PET-OMat-S (machine-learned potential) predicts that a selenium atom occupying a nitrogen lattice site ($\mathrm{Se_{N}}$) (site 6 of 6) in tetragonal HfZr$_{4}$TiN$_{6}$ (P4mm, #99) (1 out of 24) has a substitution energy of 4.6 eV.
PET-OMat-S (machine-learned potential) predicts that a lead atom occupying a tantalum lattice site ($\mathrm{Pb_{Ta}}$) in tetragonal TaW (P4/nmm, #129) (1 out of 16) has a substitution energy of 2.5 eV.
hybrid DFT (HSE06) gives a tin atom occupying a gallium lattice site ($\mathrm{Sn_{Ga}}$) in monoclinic YPd$_{8}$Ga$_{4}$ (C2/m, #12) (1 out of 8) a substitution energy of 0.7 eV.
PET-OMat-S (machine-learned potential) gives Sn substituting for In in Mg7In (Fm-3m) (1 in 8) a substitution energy of -0.1 eV.
DFT (LDA) gives a bismuth atom occupying a tellurium lattice site ($\mathrm{Bi_{Te}}$) (next to 2 Pb and 4 Sn) in triclinic PbSnSTe (P1, #1) (1 out of 8) (remark: doubtful: it includes the strain energy of another functional's geometry) a substitution energy of 1.2 eV.
vdW-DF-cx gives a molybdenum atom occupying an aluminum lattice site ($\mathrm{Mo_{Al}}$) in double perovskite strontium aluminum niobate (1 out of 4) (remark: doubtful: it includes the strain energy of another functional's geometry) a substitution energy of 4.3 eV.
hybrid DFT (HSE06) gives a cadmium atom occupying a magnesium lattice site ($\mathrm{Cd_{Mg}}$) in cubic MgYAu$_{2}$ (Fm$\bar{3}$m, #225) (1 out of 8) a substitution energy of 0.3 eV.
DFT (PBEsol) gives an arsenic atom occupying a silicon lattice site ($\mathrm{As_{Si}}$) (site 2 of 2) in orthorhombic Ca$_{2}$AgSi$_{3}$ (Fmmm, #69) (1 out of 12) a substitution energy of -0.2 eV.
DFT (r2SCAN) predicts that Ge substituting for Sn in CaPd2Sn (P63/mmc) (1 in 8) has a substitution energy of 0.3 eV.
r2SCAN+SOC predicts that Al substituting for Mg (14-fold site) in BaMg6Sn2 (P4/mmm) (1 in 24) (remark: doubtful) has a substitution energy of 0.3 eV.
DFT (r2SCAN) predicts that a chromium atom occupying a molybdenum lattice site ($\mathrm{Cr_{Mo}}$) in tetragonal Mo$_{2}$Si (I4/mcm, #140) (1 out of 16) has a substitution energy of 0.8 eV.
DFT (LDA) gives a silver atom occupying a magnesium lattice site ($\mathrm{Ag_{Mg}}$) in tetragonal MgCdZn$_{2}$Se$_{4}$ (I$\bar{4}$2m, #121) (1 out of 5) (remark: doubtful: it includes the strain energy of another functional's geometry) a substitution energy of 3.5 eV.
DFT (PBEsol) gives a selenium atom occupying a chlorine lattice site ($\mathrm{Se_{Cl}}$) (site 1 of 6) in monoclinic KTcCl$_{3}$ (Cc, #9) (1 out of 24) a substitution energy of 1.1 eV.
DFT (PBEsol) gives a strontium atom occupying a cesium lattice site ($\mathrm{Sr_{Cs}}$) in tetragonal Cs$_{2}$PdF$_{4}$ (P4/mmm, #123) (1 out of 8) a substitution energy of -2.1 eV.
hybrid DFT (HSE06) gives a palladium atom occupying a nickel lattice site ($\mathrm{Pd_{Ni}}$) (site 2 of 2) in rhombohedral TiNi$_{3}$Si$_{8}$ (R$\bar{3}$m, #166) (1 out of 12) a substitution energy of 0.7 eV.
MACE-MPA-0 (machine-learned potential) predicts that a germanium atom occupying a sulfur lattice site ($\mathrm{Ge_{S}}$) in orthorhombic silicon disulfide (1 out of 24) (remark: doubtful: it includes the strain energy of another functional's geometry) has a substitution energy of 2.8 eV.
DFT (r2SCAN) predicts that an indium atom occupying a cadmium lattice site ($\mathrm{In_{Cd}}$) (site 2 of 4) in monoclinic ordered CdS$_{0.75}$Te$_{0.25}$ (Pm, #6) (1 out of 16) has a substitution energy of 1.0 eV.
PET-OMat-S (machine-learned potential) gives the Mn$_{Cu}$ defect in stannite SnHgCu$_2$Te$_4$ (1 of 8 replaced) a substitution energy of 0.3 eV.
DFT (PBEsol) gives a beryllium atom occupying a gallium lattice site ($\mathrm{Be_{Ga}}$) (site 2 of 3) in trigonal Ga$_{6}$SbAs$_{5}$ (P31m, #157) (1 out of 18) (remark: doubtful) a substitution energy of 0.5 eV.
DFT (r2SCAN) predicts that a manganese atom occupying a scandium lattice site ($\mathrm{Mn_{Sc}}$) in cubic ScCuZnAl (F$\bar{4}$3m, #216) (1 out of 8) (remark: doubtful: it includes the strain energy of another functional's geometry) has a substitution energy of 1.4 eV.
N12 gives an iridium atom occupying a magnesium lattice site ($\mathrm{Ir_{Mg}}$) in orthorhombic MgCu$_{2}$O$_{3}$ (Pmmn, #59) (1 out of 8) (remark: doubtful: it includes the strain energy of another functional's geometry) a substitution energy of 5.1 eV.
DFT (r2SCAN) predicts that a thallium atom occupying an indium lattice site ($\mathrm{Tl_{In}}$) (site 2 of 3) in tetragonal In$_{2}$GaAlSb$_{4}$ (P$\bar{4}$m2, #115) (1 out of 8) has a substitution energy of 0.7 eV.
MACE-MPA-0 (machine-learned potential) predicts that a bismuth atom occupying a copper lattice site ($\mathrm{Bi_{Cu}}$) (site 1 of 2) in enargite-type Cu$_{3}$SbS$_{4}$ (1 out of 12) has a substitution energy of 0.7 eV.
optB86b-vdW predicts that Si substituting for P in InGaPSb (P3m1) (1 in 9) (remark: doubtful: it includes the strain energy of another functional's geometry) has a substitution energy of 1.1 eV.
DFT (r2SCAN) gives a germanium atom occupying an arsenic lattice site ($\mathrm{Ge_{As}}$) (site 1 of 2) in tetragonal ordered Ca$_{4}$As$_{2.5}$P$_{0.5}$ (I$\bar{4}$, #82) (1 out of 10) a substitution energy of 1.7 eV.
hybrid DFT (HSE06) predicts that a chlorine atom occupying a germanium lattice site ($\mathrm{Cl_{Ge}}$) in pyrite-type GeN$_{2}$ (Pa$\bar{3}$, #205) (1 out of 8) (remark: doubtful: it includes the strain energy of another functional's geometry) has a substitution energy of 9.6 eV.
DFT (r2SCAN) predicts that substitutional Cd on the Ga site in Fr2AgGaF6 (Fm-3m) (1 out of 4) has a substitution energy of 3.1 eV.
DFT (r2SCAN) predicts that Nb substituting for Ti in BaTiS4 (C2/c) (1 in 8) has a substitution energy of 1.4 eV.
optPBE-vdW predicts that a palladium atom occupying an iridium lattice site ($\mathrm{Pd_{Ir}}$) (next to 6 Ir and 6 Ta) in tetragonal Ta$_{4}$Ir$_{5}$ (I4/mmm, #139) (1 out of 15) (remark: doubtful: it includes the strain energy of another functional's geometry) has a substitution energy of 0.8 eV.
AM05 predicts that As substituting for Al (13-fold site) in Ti6Ir7Al16 (Fm-3m) (1 in 16) (remark: doubtful: it includes the strain energy of another functional's geometry) has a substitution energy of 1.2 eV.
TM gives an iridium atom occupying an aluminum lattice site ($\mathrm{Ir_{Al}}$) (4-fold site) in rhombohedral aluminum carbide (1 out of 36) (remark: doubtful: it includes the strain energy of another functional's geometry) a substitution energy of 4.1 eV.
DFT (r2SCAN) gives a tellurium atom occupying a calcium lattice site ($\mathrm{Te_{Ca}}$) in cubic pyrochlore calcium pyroniobate (1 out of 8) a substitution energy of 7.3 eV.